When NaTlReCl6 (P-31c) is calculated with r²SCAN+rVV10, the calculated electronic band gap is 1.83 eV.
When the (101) surface of Mg4Pt3Au (P4/mmm) (ending in half a plane of Pt over Mg) is calculated with r²SCAN, the vacuum work function is 3.79 eV.
We ran r²SCAN on Ti6C2N(13-1) (C2/m) and found that its γ_surf is 1.98 J m⁻².
We ran r²SCAN shifted to the HSE06 gap on GeIrTe (P2_1) and found that its calculated blueshift of the absorption onset from the bandgap is 0.34 eV, its optical absorption edge at 10 μm⁻¹ (direct transitions only) is 1.51 eV, its α_direct at λ = 589 nm is 29 per μm and its limiting efficiency of a 0.5-micrometre-thick solar cell based on the direct absorption spectrum is 22.4 %.
We ran GAM on Co8Ga (I4/mmm) and found that its volume per atom is 11.4 A^3/atom.
We ran r²SCAN on MgRhIn5 (P4/mmm) and found that its real part of the dielectric constant at a wavelength of 633 nm is -20 and its dielectric loss factor ε″ at 633 nm wavelength is 24.
We ran r²SCAN on MgPtSn2 (C2) and found that its total magnetic moment per atom is 0.00 μB per atom.
We ran GGA-PBEsol on CaMgAgLa (F-43m) and found that its frequency of the lowest Γ-point optical mode (negative values denote imaginary frequencies) is 70.02 cm^-1.
We ran HSE on Rh4Ni(101) (I4/mmm) (7.9 Å film) and found that its vacuum work function is 4.41 eV.
When Br_Se in Cu3PSe4 (I-42m) (in the growth that favours it most) is calculated with r²SCAN with HSE06 band edges (remark: further charges may be stable), the formation energy at the VBM for charge state 0 is 1.82 eV and the formation energy at the VBM for charge state -1 is 1.88 eV.
We ran r²SCAN+rVV10 on CuGaCr4Te8 (F-43m) and found that its slope of ln(magnetic moment) vs. ln(volume) is 0.64 and its bulk modulus is 61.0 GPa.
We ran r²SCAN+rVV10 on GeP (R3m) (at 300 K) and found that its a-axis κph within one 100 nm crystallite is 25 W/(m·K), its lattice thermal conductivity along the b axis within a single 100 nm grain is 25 W/(m·K) and its c-axis κph within one 100 nm crystallite is 1.1 W/(m·K).
When 1T-TiSe2 (P-3m1) (+1.5% uniaxial strain along [11-20]) is calculated with MGGAC, the density of electronic states g(E) within roughly 0.2 eV on either side of the Fermi level is 0.126 states/eV per atom.
We ran r²SCAN on CsGa2H3P2O10 (P2_1/c) and found that its volume per atom is 12.1 A^3/atom.
We ran r²SCAN on SrY2AgAu2In3 (Amm2) and found that its ρλ figure of merit along the worst transport axis is 38.7 ×10⁻¹⁶ Ω m².
When the (001) surface of Y2RhSb (Pnma) is calculated with r²SCAN, the γ_surf is 0.98 J m⁻².
We ran HSE on Ba5Hf4S13 (I4/mmm) and found that its high-frequency dielectric constant ε∞ is 6.69, its refr. index is 2.59, its double refraction is 0.063, its normal-incidence reflectance below the band gap is 0.196 and its αel is 87.5 Å³ per formula unit.
We ran r²SCAN+U on PuO2(SO4) (P2_1/c) and found that its S-site Vzz is -0.80 ×10²¹ V/m², its electric field gradient asymmetry η at the sulfur nucleus is 0.60, its absolute value of eQV_zz/h at the sulfur nucleus is 1.34 MHz and its highest zero-field quadrupole resonance frequency of the S nuclei is 0.708 MHz.
When half-Heusler LiInSn is calculated with r²SCAN + SOC (remark: The undoped crystal's own electrons and holes change the coefficient by 10 μV/K or more up to 10²⁰ per cm³ at 300 K, up to 10²⁰ at 600 K and up to 10²⁰ at 900 K, and the second set's often at heavier doping and lower temperature too. Those values, of which some even have their sign reversed, hang on the overlap, and on giving electrons and holes the same relaxation time. r2SCAN can close a real gap. HSE06 gives these bands no gap), the σ/τ (undoped, 300 K) is 34 ×10¹⁸ per Ω m s, the σ/τ (undoped, 600 K) is 38 ×10¹⁸ per Ω m s and the σ/τ (undoped, 900 K) is 45 ×10¹⁸ per Ω m s.
When Rb2PO3 (C2/m) is calculated with r²SCAN, the effective hole mass along a direction tilted 10° from the c axis is 1.6 m0, the b-axis hole effective mass is 13 m0 and the hole effective mass mh* at 10° from the (100) normal is 31 m0.
We ran r²SCAN+rVV10 on C8H16Cl2CuHg2N8 (P-1) and found that its ΔE_hull is 236 meV/atom, its cohesive energy (E_coh) is 4.05 eV atom⁻¹, its mass per unit volume is 2.93 g/cm^3 and its energy of formation including the spin-orbit interaction is -0.113 eV atom⁻¹.
When Sm2SeO6 (P2_1/c) is calculated with r²SCAN, the average electron effective mass is 1.10 m0.
When Al4Se3SCl4 (P1) is calculated with rMS-RPBEl (remark: doubtful: it includes the strain energy of another functional's geometry), the mixing enthalpy with respect to C2/m AlSCl and C2/m AlSeCl is 0.949 meV/atom.
We ran r²SCAN on Ta4BAs (P4/mcc) and found that its elastic shear modulus is 121 GPa, its Young's modulus is 309 GPa, its Poisson's ratio σ is 0.28, its mass per unit volume is 14.8 g/cm^3, its bulk modulus is 231 GPa and its Ranganathan–Ostoja-Starzewski anisotropy index is 0.11.
We ran r²SCAN+rVV10 on AuF (P2_1/m) (at 300 K) and found that its phonon frequency below which 50% of the heat is carried for a grain size of 100 nm is 67 cm^-1 and its phonon frequency below which 90% of the heat is carried for a grain size of 100 nm is 179 cm^-1.
We ran r²SCAN on olivine-type Mg2SiSe4 (at 600 K) and found that its median mean free path Λ of thermal energy carriers is 14 nm, its median phonon group velocity (heat-carrying modes) is 2.3 km/s and its median lifetime of heat-carrying phonons is 5.2 ps.
When the Li_i-P_N complex in GaN is calculated with HSE, the pair binding energy (P_N^{0} + Li_i^{+1} ⇌ (P_N–Li_i)^{+1}, positive if bound) is 0.25 eV.
When Cs2SrPa2S7 (I4/mmm) is calculated with r²SCAN+rVV10, the heat of formation is -1.87 eV atom⁻¹.
When full-Heusler Fe2TaAl (Fm-3m) is calculated with r²SCAN, the energy offset between the first and second valence bands is 0.00 eV.
When CaPdAlSi2 (I-4m2) is calculated with HSE (remark: doubtful: it includes the strain energy of another functional's geometry), the heat of formation is -0.68 eV atom⁻¹.
We ran r²SCAN with HSE06 band edges on TaIr3 on AlP(110) (remark: this method failed its lab check) and found that its n-type Schottky barrier is 0.69 eV and its p-type Schottky barrier is 1.57 eV.
When Ca3Pt2Ag (Cmmm) is calculated with r²SCAN, the Ag-site Vzz is -1.19 ×10²¹ V/m².